{"formula": "Cs5Nb2S4Cl9", "sg": "Immm", "case": "Nb vacancy", "xc": "hybrid DFT (HSE06)", "remark": "further charges may be stable", "transition level above valence band (-1/-2) [eV]": 1.41, "transition level below conduction band (-1/-2) [eV]": 1.27, "transition level above valence band (-2/-3) [eV]": 1.97, "transition level below conduction band (-2/-3) [eV]": 0.71}